First-principles data

Task: estimate the r²SCAN result for Ag6CuSb2 [P-62m].
Answer: conventional cell volume 177.1 Å³ and number of formula units Z 1

Q: What does AM05 give for Mo5MgTe8 [F-43m]?
A: The unit-cell volume (56 atoms) is 1456 Å³.

Q: What does r²SCAN give for BaBr2·H2O [Pnma]?
A: The unit cell volume is 510.5 Å³ and the number of atoms in the cell is 24.

Q: What does r2SCAN+rVV10 give for CoSc4Te [Pnma]?
A: The conventional cell volume (Z = 4) is 496.1 Å³.